Computed values

r²SCAN gives Sc2PtZn (space group No. 225) (remark: metallic, and in good metals electrons carry most of the heat) a bulk-to-shear modulus ratio of 2.34, a longitudinal speed of sound of 4.75 km s⁻¹, a transverse sound velocity of 2.48 km s⁻¹, an average sound speed v_avg of 2.77 km s⁻¹, a θ_Debye of 315 K and an amorphous limit of the lattice thermal conductivity of 0.79 W/(m K).

r²SCAN gives K2EuF6 (space group No. 71) (remark: without LO-TO splitting) a top zone-centre optical mode of 402 cm-1.

HSE06 predicts that LaZr2CoIr (space group No. 63) has a computed VBM–CBM gap of 0.00 eV.

r²SCAN predicts that Ba2Au4In2Ga (space group I4/mmm) has an avg. Bader charge (Ba) of 1.34 e, an avg. Bader charge (Au) of -0.88 e, an avg. Bader charge (In) of 0.23 e and an avg. Bader charge (Ga) of 0.39 e.

HSE06+SOC gives electrons in half-Heusler LuNiSb (space group F-43m) an absolute Seebeck coefficient S(T = 600 K) at doping level N = 1e+18 cm⁻³ of -18 uV/K, an absolute Seebeck coefficient S(T = 600 K) at doping level N = 1e+19 cm⁻³ of -316 uV/K, an absolute Seebeck coefficient S(T = 600 K) at doping level N = 1e+20 cm⁻³ of -258 uV/K and an absolute Seebeck coefficient S(T = 600 K) at doping level N = 1e+21 cm⁻³ of -88 uV/K.

r2SCAN+SOC gives Rb5PdO2I (space group No. 123) an Eg (r2SCAN+SOC) of 0.49 eV.

PBEsol predicts that Cs2RbAgF4 (space group No. 71) has an electron band mass of 0.62 m₀.

r²SCAN gives LaAgAl5 (space group No. 123) a density of states at the Fermi level of 0.35 per eV per atom.

r2SCAN with HSE06 band edges predicts that YAs on Cd2SeTe(001) (remark: this method failed a lab check: a barrier's change between two contacts on one III–V crystal; this method failed a lab check: a barrier's change between two nitrides or other such compounds on Si or Ge) has an Ec − EF at the interface of -0.03 eV and an EF − Ev at the interface of 1.13 eV.

PBEsol predicts that ordered Mg3Pd4Sb0.5As0.5 (space group No. 10) (+0.5% equibiaxial strain in (001)) has a volume per atom of 15.9 Å³ per atom.

r2SCAN+U+rVV10 gives KLiMoCl6 (space group Cc) an abs(CQ) for Li of 0.031 MHz, a highest ν_NQR(Li) of 0.016 MHz, an electric field gradient Vzz at Mo of -15.0 ×10²¹ V/m², an electric field gradient asymmetry η at the molybdenum nucleus of 0.04, an abs(CQ) for Mo of 8.00 MHz and a highest ν_NQR(Mo) of 2.40 MHz.

r²SCAN predicts that PaPdSi (space group No. 156) has a Pa 6d electron count per atom (filled states) of 3.1, a protactinium 6d band centre (filled states only, Fermi level at zero) of -2.94 eV, a Pa 5f electron count per atom (filled states) of 1.6, a protactinium 5f band centre (filled states only, Fermi level at zero) of -1.22 eV, a Pd 4d electron count per atom (filled states) of 9.0 and a palladium 4d band centre (filled states only, Fermi level at zero) of -4.34 eV.

r²SCAN gives CuPdF4 (space group Pc) a bulk-to-shear modulus ratio of 3.47, a longitudinal speed of sound of 4.61 km s⁻¹, a transverse sound velocity of 2.10 km s⁻¹, an average sound speed v_avg of 2.37 km s⁻¹, a θ_Debye of 303 K and an amorphous limit of the lattice thermal conductivity of 0.91 W/(m K).

r²SCAN predicts that α-cristobalite silicon(IV) oxide (space group No. 92) has an αe of 1.73, an electron polaron binding energy of 183 meV, an electron polaron effective mass of 0.75 m₀, a Fröhlich polaron coupling constant for holes of 3.62, a hole-polaron binding energy Eb of 395 meV and a m_pol (holes) of 5.1 m₀.

r2SCAN+rVV10 gives Ac3AlS6 (space group No. 36) a density of 5.30 g cm⁻³, a formation energy ΔEcp relative to the most competing phases of 22 meV/atom and an E_coh of 5.61 eV per atom.

PET-OMat-S (machine-learned potential) predicts that CoPt5Ni6 (space group Immm) has a G_VRH of 85.43 GPa, a VRH Young's modulus of 224.7 GPa, a VRH Poisson's ratio of 0.315, a longitudinal wave speed cL in a polycrystal of 4.621 km s⁻¹, a speed of sound (shear waves, polycrystal) of 2.402 km s⁻¹ and a Debye characteristic temperature from elastic data of 340.7 K.